At the PBEsol with spin–orbit coupling level, BaLa2Te3 (P-3m1, #164) shows a ħω_ph at 50% of cumulative ρ(77 K) of 9.7 meV.
At the r2SCAN level, Sc6Rh7Al16 (Fm-3m, #225) shows a ħω_ph at 50% of cumulative ρ(77 K) of 12 meV.
According to PBEsol with spin–orbit coupling, antifluorite Ir2P has a ħω_ph at 50% of cumulative ρ(77 K) of 14 meV.
At the r2SCAN level, L12 ScPt3 (Pm-3m) shows a ħω_ph at 50% of cumulative ρ(77 K) of 13 meV.
At the r2SCAN level, ordered NiGe0.5Si0.5 (Pmc21, #26) shows a ħω_ph at 50% of cumulative ρ(77 K) of 16 meV.
At the r2SCAN level, Sc8N5 (R-3m, #166) shows a ħω_ph at 50% of cumulative ρ(77 K) of 27 meV.
At the r2SCAN level, PdAuBi2 (P-3m1) shows a ħω_ph at 50% of cumulative ρ(77 K) of 6.7 meV.